| formula | symmetry | case | theory | remark | result |
|---|---|---|---|---|---|
| 3C-GaP | - | (Cd_Ga–V_P) defect complex | HSE | shallow levels aren't counted | q_max (most positive stable charge) 2 e; lowest charge at which the defect is stable -2 e |
| cuprite Cu2O | - | (Zn_Cu–H_i) defect complex | HSE | shallow levels aren't counted | q_max (most positive stable charge) 2 e; lowest charge at which the defect is stable -1 e |
| wurtzite AlN | P63mc | (Si_Al–Ti_Al) defect complex | HSE | shallow levels aren't counted | q_max (most positive stable charge) 2 e; lowest charge at which the defect is stable -1 e |
| bixbyite In2O3 | Ia-3 | (C_O–F_O) defect complex | HSE | C_O–F_O(+7) may not be converged; shallow levels aren't counted | q_max (most positive stable charge) 7 e |
| cubic GaAs | - | (B_Ga–Cu_Ga) defect complex | HSE | shallow levels aren't counted | q_max (most positive stable charge) 0 e; lowest charge at which the defect is stable -2 e |
| α-quartz SiO2 | P3221 | As on Si's site next to As on Si's site | HSE | shallow levels aren't counted | q_max (most positive stable charge) 2 e |
| baddeleyite (ZrO2) | - | (N_O–V_O) defect complex | HSE | the host may rearrange around N_O–v_O(+7); N_O–v_O(+7) may not be converged; shallow levels aren't counted | q_max (most positive stable charge) 7 e |
| 4H-SiC | P63mc | (Mg_Si–S_C) defect complex | HSE | shallow levels aren't counted | q_max (most positive stable charge) 1 e; lowest charge at which the defect is stable 0 e |